Calculated properties

BaSr$_{2}$SnO [P4/mmm] was studied in r2SCAN+rVV10, where its bulk modulus B$_{0}$ equals 47 GPa. UOS [P213] was studied in r²SCAN, where its conduction-band effective mass equals 9.50 m_e. cubic perovskite LiBaF$_{3}$ was studied in r²SCAN, where its splitting of the top two valence bands equals 0.00 eV. MgNi$_{14}$Ir [Amm2] was studied in r2SCAN+SOC, where its magnetic hardness parameter κ equals 0.80, its theoretical limit of the magnetic energy product (BH)_max equals 86 kJ/m³ and its spin-only saturation magnetization μ₀M_s equals 0.66 T. Co$_{2}$F$_{5}$ [Cc] was studied in r2SCAN+U, where its stiffness coefficient c$_{44}$ equals 35.5 GPa, its stiffness coefficient c$_{55}$ equals 33.3 GPa, its stiffness coefficient c$_{66}$ equals 27.8 GPa, its stiffness coefficient c$_{15}$ equals 3.6 GPa, its stiffness coefficient c$_{25}$ equals 0.6 GPa and its stiffness coefficient c$_{35}$ equals 3.7 GPa. A zirconium substitutional on scandium (ZrSc) in ScSb$_{3}$Te$_{6}$ [R$\bar{3}$m] was studied in HSE (remark: further charges may be stable), where its ZPL (h⁺ capture at q = 0) equals 0.83 eV, its Franck–Condon shift for hole capture at charge 0 equals 0.10 eV, its vertical emission energy for radiative hole capture by the 0 state equals 0.72 eV and its emission linewidth at 300 K for hole capture by the 0 charge state equals 0.17 eV. Within r²SCAN, Y$_{2}$ScPt$_{7}$P$_{3}$ [I$\bar{4}$m2] is found to have a DOS(E$_{F}$) of 0.35 per eV per atom. Within r2SCAN shifted to the HSE06 gap, AcAlH6 [R-3m] is found to have a direct absorption onset at α = 1 μm⁻¹ of 4.48 eV, a calculated E$_{onset}$ − E$_{g}$ of 0.96 eV, a direct absorption onset at α = 10 μm⁻¹ of 4.86 eV, a direct absorption coefficient at 589 nm of 0.00 per μm and a photovoltaic efficiency limit of a 0.5 μm film from direct optical transitions of 0.0 %. CuSi$_{2}$P$_{3}$ [Cc] was studied in r²SCAN, where its E above hull equals 0.0 meV/atom, its energy of cohesion equals 4.17 eV atom⁻¹ and its mass density equals 3.30 g/cc. Within r²SCAN, Cu$_{3}$Ag [P$\bar{1}$] is found to have an absorption cross section per unit volume of a small sphere in water from 400 to 700 nm of 31 μm²/μm³ and an absorption cross section per unit volume of a small sphere in water from 700 to 1350 nm of 0.82 μm²/μm³. Within r²SCAN, Zr$_{4}$Ni$_{2}$In$_{5}$ [P2/m] is found to have an absorptive part ε$_{2}$ of the interband dielectric function averaged from 800 to 2500 nm of 35. Within r2SCAN+U, La$_{2}$CoGaO$_{6}$ [R$\bar{3}$] (remark: without LO-TO splitting) is found to have a highest phonon wavenumber at q = 0 (without LO–TO splitting) of 732 cm^-1. Within r²SCAN, I substituting for Te (site 1 of 5) in Cd8Se3Te5 [P3m1] (20% I) is found to have an a of 4.523 Å, a cell length c of 30.55 Å, a mean dopant-site bond length (CN = 4) of 3.105 Å and an atomic volume change ΔΩ/Ω$_{0}$ of 3.053 %. Pt$_{6}$Cu$_{5}$Sn [Cmmm] was studied in r²SCAN, where its intensity reflection coefficient at 450 nm equals 55 %, its intensity reflection coefficient at 550 nm equals 55 %, its intensity reflection coefficient at 633 nm equals 59 % and its intensity reflection coefficient at 650 nm equals 59 %. RbInPaCl$_{6}$ [P$\bar{3}$1c] was studied in r2SCAN+rVV10, where its V$_{zz}$ at the Rb nucleus equals 2.28 ×10²¹ V/m², its (V$_{xx}$ − V$_{yy}$)/V$_{zz}$ at the Rb site equals 0.00, its magnitude of C$_{Q}$(Rb) equals 7.35 MHz, its frequency of the uppermost Rb NQR line equals 3.68 MHz, its V$_{zz}$ at the In nucleus equals 2.87 ×10²¹ V/m² and its (V$_{xx}$ − V$_{yy}$)/V$_{zz}$ at the In site equals 0.00. Within r²SCAN, B1 K2 Li1 O8 P2 [P21/c] is found to have an average partial charge on potassium by Bader partitioning of 0.88 e, an average partial charge on lithium by Bader partitioning of 0.91 e, an average partial charge on boron by Bader partitioning of 2.46 e, an average partial charge on phosphorus by Bader partitioning of 3.87 e and an average partial charge on oxygen by Bader partitioning of -1.61 e. HfTaMnRu [P4mm] was studied in r²SCAN, where its DOS at the Fermi level (SOC included) equals 0.17 per eV per atom and its cohesive energy with SOC equals 6.14 eV atom⁻¹. Within r²SCAN, SrHfGe$_{2}$O$_{7}$ [C2] is found to have a largest electro-optic tensor element r$_{ij}$ of 2.87 pm/V, a largest product of the cubed refractive index and the Pockels coefficient of 17.5 pm/V and a highest n³r normalized by the relative permittivity in the field direction of 1.47 pm/V. PdGa$_{7}$Rh$_{8}$F$_{48}$ [P$\bar{1}$] was studied in r2SCAN0, where its atomic volume equals 12 Å3/atom. a R3m GeTe(11$\bar{2}$0)/I$\bar{4}$2d AgInSe$_{2}$(110) junction was studied in r2SCAN+rVV10 with HSE06 band edges, where its valence-band offset (GeTe minus AgInSe$_{2}$) equals 1.14 eV and its conduction-band offset (GeTe minus AgInSe$_{2}$) equals 0.96 eV. Within HISS+SOC, a 2D form of Sr$_{2}$SnI$_{6}$ [C2/m] (1 layer) is found to have a surface electron affinity χ of 3.5 eV. Within r2SCAN+rVV10 with HSE06 band edges, a fluorine substitutional on selenium (FSe) in ZnIn$_{2}$Se$_{2}$S$_{2}$ [P1] (site 1a at 0.13 0.64 0.73, in the growth that favours it most) (remark: further charges may be stable) is found to have an E$_{form}$ (E$_{F}$ at midgap) of 1.01 eV. BaPbSnO$_{4}$ [Cmcm] was studied in HSE, where its lowest zone-center optical phonon frequency (negative if imaginary) equals -124.1 cm^-1. Within N12, Hf$_{2}$O [P$\bar{3}$m1] (on the lattice of Ti2O) is found to have a density of states within about 0.2 eV of the Fermi energy of 0.215 states/eV per atom and an average v$_{F}$ of 6.647 10⁵ m/s. Within HSE, a nitrogen–hydrogen defect pair (N$_{\mathrm{O}}$–H$_{\mathrm{i}}$) in m-HfO$_{2}$ (remark: the host may rearrange around N_O–H_i(+6); N_O–H_i(+6) may not be converged; shallow levels aren't counted) is found to have a most positive stable net charge of 6 e. P6$_{3}$/mmc NbSe$_{2}$(0001) on I4/mcm Ta$_{2}$Ni(101) was studied in r2SCAN+rVV10, where its work per unit area to separate the interface into two free surfaces equals 2.67 J m⁻², its minimum distance across the interface d$_{min}$ equals 2.27 Å and its contact potential V$_{c}$ equals 1.33 eV. A (110)-oriented surface of Rh$_{2}$InTe [P2$_{1}$/c] was studied in r²SCAN, where its γ$_{surf}$ equals 1.0 J m⁻². Within HSE, N on O's site next to N on O's site in MgO [Fm-3m] (remark: N_O–N_O(+4) may not be converged; shallow levels aren't counted) is found to have a most positive stable net charge of 4 e. Ba2AgF8 [Immm] was studied in r²SCAN, where its bulk modulus B$_{0}$ equals 48 GPa. GaAlSe$_{3}$ [Cmc2$_{1}$] (+2% uniaxial strain along [001], other dimensions held) was studied in r2SCAN+D3(BJ), where its harmonic average of the effective mass of holes over crystal directions equals 0.735 m_e, its strain energy equals 3.646 meV/atom and its uniaxial stress (tension positive) equals 2.592 GPa. Within SevenNet-l3i5 (machine-learned potential), NiAu$_{4}$Ag [P4/mmm] is found to have an atomic volume of 17 Å3/atom. Within r2SCAN+rVV10, WSSe [P3m1] (P3m1 order with 33% unlike pairs) (remark: doubtful: it includes the strain energy of another functional's geometry) is found to have an energy relative to the P3m1 ordering with 13% unlike pairs of -0.169 meV/atom.